First-principles data

Q: What does r2SCAN give for rhombohedral Sc2Te3 (R-3m, rhombohedral)?
A: The magnetic moment is 0.00 μB per atom.

Task: estimate the r2SCAN+rVV10 result for Ba4Cr2US9 (P321).
Answer: magnetic moment 0.00 μB per atom

Task: estimate the r2SCAN result for tetragonal Y2NF3 (P42/mcm, tetragonal).
Answer: magnetic moment 0.00 μB per atom

Q: What does r2SCAN+U give for K3CoO3 (P63/m)?
A: The magnetic moment is 0.57 μB per atom.

Task: estimate the r2SCAN result for monoclinic ThRh3As2 (C2/m, monoclinic).
Answer: magnetic moment 0.00 μB per atom

Q: What does r2SCAN give for Hf6FeZn5 (Immm)?
A: The magnetic moment is 0.02 μB per atom.

Task: estimate the r2SCAN result for spinel CaY2S4.
Answer: magnetic moment 0.00 μB per atom

Task: estimate the r2SCAN result for tetragonal Gd2GeWO8 (I-4, tetragonal).
Answer: magnetic moment 0.00 μB per atom

Q: What does r2SCAN give for monoclinic Lu12Zr11PO41N (Cm, monoclinic)?
A: The magnetic moment is 0.00 μB per atom.

Q: What does r2SCAN+U give for trigonal Na2BaMn(PO4)2 (P-3m1, trigonal)?
A: The magnetic moment is 0.00 μB per atom.

Task: estimate the r2SCAN+U result for NaFeTi3O8 (Cm).
Answer: magnetic moment 0.00 μB per atom

Q: What does r2SCAN give for tetragonal La2YRh4Sb3 (P-4m2, tetragonal)?
A: The magnetic moment is 0.10 μB per atom.

Task: estimate the HSE06 result for triclinic MnTe7S8O32 (P1, triclinic) (remark: the magnetic order is undecided).
Answer: magnetic moment 0.06 μB per atom

Q: What does r2SCAN give for spinel CuRh2Se4?
A: The magnetic moment is 0.00 μB per atom.

Q: What does WC give for orthorhombic Cu2CoSiSe4 (Fmm2, orthorhombic)?
A: The magnetic moment is 0.00 μB per atom.

Q: What does r2SCAN give for trigonal Hf2TaV3C4 (P-3m1, trigonal)?
A: The magnetic moment is 0.27 μB per atom.

Task: estimate the r2SCAN result for cubic NpIn7 (Fm-3m, cubic).
Answer: magnetic moment 0.00 μB per atom

Task: estimate the r2SCAN result for tetragonal Ta5FeRu4 (P4/mmm, tetragonal).
Answer: magnetic moment 0.12 μB per atom

Task: estimate the PBEsol+SOC result for tetragonal EuCo4P3 (P4/mmm, tetragonal).
Answer: magnetic moment 0.85 μB per atom

Task: estimate the r2SCANh result for tetragonal Pb4SnS5 (I4/mmm, tetragonal).
Answer: magnetic moment 0.00 μB per atom

Task: estimate the r2SCAN+rVV10 result for tetragonal Cs3Rb(O2)4 (I-42m, tetragonal).
Answer: magnetic moment 0.00 μB per atom

Task: estimate the r2SCAN result for cubic MnNiRhAl (F-43m, cubic).
Answer: magnetic moment 1.24 μB per atom

Q: What does r2SCAN+U give for Rb2PuO2Cl4 (C2/m)?
A: The magnetic moment is 0.22 μB per atom.

Q: What does r2SCAN give for orthorhombic Na2BN (Imm2, orthorhombic)?
A: The magnetic moment is 0.00 μB per atom.